First-principles data

tetragonal Ga6HfSc (#123) by r2SCAN => unit-cell volume 134.6 Å³, number of atoms in the cell 8
Li2TeF6 (P-31c) by HSE06 => unit-cell volume (Z = 2) 218.0 Å³
tetragonal Ru2SrSi2 (#139) by PBEsol (remark: doubtful: it relaxed to a cell whose proportions differ from the given one's by over 8%) => unit-cell volume 177.3 Å³, number of formula units Z 2, volume per atom 17.73 Å³
monoclinic Sc3Se2S2 (#12) by r2SCAN => unit-cell volume 298.5 Å³, number of formula units Z 2
CoPdNi2 (I4/mmm) by PBE => unit-cell volume (8 atoms) 96.90 Å³, volume per atom 12.11 Å³
orthorhombic TaTiSiGe (#59) by MACE-MPA-0 (machine-learned potential) => unit-cell volume (Z = 2) 127.1 Å³
triclinic C11H12N2O2 (#2) by r2SCAN+rVV10 => unit-cell volume (54 atoms) 464.4 Å³, volume per atom 8.600 Å³
rhombohedral Sc7PdBr12 (#148) by r2SCAN+rVV10 => unit-cell volume (hexagonal axes, 60 atoms) 1585 Å³
Ta3In3Al2 (P-62m) by r2SCAN => unit-cell volume (Z = 1) 149.2 Å³
orthorhombic Nb4Ta2AsP5 (#44) by PET-OMAD-S (machine-learned potential) => unit-cell volume 379.2 Å³, number of atoms in the cell 24
rhombohedral Ga5N4Sb (#160) by PET-MAD-S 1.6 (machine-learned potential) => unit-cell volume (hexagonal axes, 30 atoms) 434.7 Å³
trigonal GaBNP (#156) by LDA => unit-cell volume (4 atoms) 51.42 Å³
YAlO3 (Pnma) by r2SCANh => unit-cell volume 202.0 Å³, number of atoms in the cell 20, volume per atom 10.10 Å³
IrCoNi2Si8 (Cm) by SevenNet-0 (machine-learned potential) => unit-cell volume (24 atoms) 331.6 Å³
tetragonal SnNbPb2O6 (#123) by PBEsol => unit-cell volume 134.5 Å³, number of formula units Z 1
AgAlBr3Cl (P1) by r2SCAN+rVV10 => unit-cell volume 179.2 Å³, number of formula units Z 1, volume per atom 29.87 Å³